Simulation summary

According to r²SCAN, As1 Fe2 N1 Pu1 (Cmcm, orthorhombic) has a formation energy per atom of -0.7 eV atom⁻¹. At the r²SCAN level, ordered Sr0.8Ca0.2 (C2/m, monoclinic) shows an average QTAIM atomic volume of Sr of 48.4 Å³ and an average QTAIM atomic volume of Ca of 75.2 Å³.